Calculated properties

TaNb6Sb [Amm2] / r²SCAN / occupation n_5d per Ta atom: 3.9 / DOS-weighted average of E − EF over occupied Ta 5d states: -1.71 eV / occupation n_4d per Nb atom: 4.3 / DOS-weighted average of E − EF over occupied Nb 4d states: -1.82 eV / occupation n_5s per Sb atom: 1.4 / DOS-weighted average of E − EF over occupied Sb 5s states: -10.81 eV
TiNBr/SnS₂ heterobilayer / r²SCAN+rVV10 / interface binding energy: 11.4 meV/Å² / interlayer separation: 3.43 Å / interfacial dipole: -0.0219 eV
monoclinic Sc₆CO₂N₃ [C2/m] / r²SCAN / elastic constant C46: -3.9 GPa
monoclinic magnesium germanium nitride [Cm], at T = 300 K / r²SCAN / frequency at which the normalised accumulated lattice thermal conductivity for 100 nm crystallites reaches 50%: 152 cm-1 / frequency at which the normalised accumulated lattice thermal conductivity for 100 nm crystallites reaches 90%: 287 cm-1
cubic Ti₃InN(100)/monoclinic Ni₃Sn₄(001) stack / r²SCAN+rVV10 / interface separation energy: 3.12 J m⁻² / shortest nearest-neighbour distance across the interface: 2.01 Å / ΔΦ (film relative to the substrate): -0.83 eV
BaAl2GaSi [I4mm] / GGA-PBEsol / single-crystal elastic constant C33: 76.86 GPa / single-crystal elastic constant C44: 51.47 GPa / highest Gamma-point phonon wavenumber of the calculated cell: 309.5 cm-1 / ν (Hill average): 0.269 / longitudinal sound speed in the polycrystalline material: 4.818 km/s / vt (polycrystal): 2.709 km/s
P21 HfZrO4(001) [ferroelectric hafnia (100)] on Pca21 ZrO2(100) / r²SCAN+rVV10 with HSE06 band edges / band offset VBM(film) − VBM(substrate): -0.0286 eV / band offset CBM(film) − CBM(substrate): 0.190 eV
trigonal YPd₂AgGa₂ [P3̄m1] / r²SCAN / principal EFG component Vzz at the Ag site: 3.26 ×10²¹ V/m² / electric field gradient asymmetry η at the silver nucleus: 0.00 / principal EFG component Vzz at the Ga site: 7.82 ×10²¹ V/m² / electric field gradient asymmetry η at the gallium nucleus: 0.00 / absolute value of the nuclear quadrupole coupling constant of gallium: 32.3 MHz / highest NQR transition frequency for Ga: 16.2 MHz
cubic ordered Cd₀.₂₅Zn₀.₇₅Se [P4̄3m] / r²SCAN / ΔE(VB1–VB2): 0.00 eV
monoclinic Cu₂Al₂TeSe₃ [C2], cobalt atom occupying a copper lattice site (Co_Cu), under the most favorable growth conditions for the defect / r²SCAN with HSE06 band edges (remark: further charges may be stable) / formation energy at the VBM for charge state +1: -0.30 eV / formation energy at the VBM for charge state 0: 0.61 eV / formation energy at the VBM for charge state -1: 2.98 eV
rhombohedral As₂SeS₂ [R3̄m] / r²SCAN+D4 / energy cost of exfoliation per unit area (ΔE_exf): 16.4 meV/Å² / exfoliation energy excluding the vdW contribution: 3.84 meV/Å²
tetragonal tellurium monoxide [P4₂/mmc] / r²SCAN / volume: 19 Å^3/atom
rhombohedral Bi₃SbTe₆ [R3̄m] / r²SCAN+rVV10 / αa (300 K): 12.9 ppm/K / thermal expansion coefficient along the b axis at 300 K: 12.9 ppm/K / αc(300 K): 16.3 ppm/K
tetragonal ordered W₁.₅Mo₁.₅Ni [P4mm], neutral nickel-on-molybdenum antisite (Ni_Mo) (next to 6 Mo, 4 Ni and 2 W), 32-atom simulation cell / HSE03 / average DOS within approximately ±0.4 eV of the Fermi level: 0.690 states/eV per atom
rhombohedral lanthanum(III) telluride [R3̄c] / r²SCAN+rVV10 / mean Bader effective charge QB of La: 1.78 e / mean Bader effective charge QB of Te: -1.19 e
Ge2Sn2STe3 [P4/mmm] / SCAN (remark: doubtful: it includes the strain energy of another functional's geometry) / enthalpy of formation: -0.1 eV per atom